Computed values

* 4H-SrMnO3 (space group P63/mmc), (10-11) surface, ending in SrO2 (out of SrO3) over Sr, from the bulk band edges: r2SCAN+U E_vac − E_CBM 2.63 eV
* trigonal Ce2N2Se (space group #164), (10-10) face, outermost layer a half layer of Se, subsurface CeN, from the bulk band edges: r2SCAN E_vac − E_CBM 4.25 eV
* InAl3P4 (space group Cm), (010) surface, 7.9 Å film: PBEsol E_vac − E_CBM 3.92 eV
* rhombohedral F6GaIn (space group #148), (11-20) face, 12.9 Å thick layer: r2SCAN E_vac − E_CBM 6.04 eV